Calculations on the nitrogen–nitrogen complex (Nᵢ–Nᵢ) in monoclinic hafnium oxide with hybrid DFT (HSE06) (remark: N_i–N_i(+6) may not be converged; N_i can rearrange into a lower defect) yield an Eb for (Nᵢ-Nᵢ) (q = +6) formed from Nᵢ (q = +3) + Nᵢ (q = +3) (positive if bound) of -1.20 eV.